Computed values

Compound & Symmetry & Functional & Result \\
\hline
Li7NbO6 & R3 & r2SCANh & cell volume (hexagonal axes, Z = 3) 380.9 Å³; volume per atom 9.070 Å³ \\
C$_{13}$H$_{22}$SSi$_{2}$ & P$\bar{1}$ & r2SCAN+rVV10 & unit cell volume 774.4 Å³; number of formula units Z 2 \\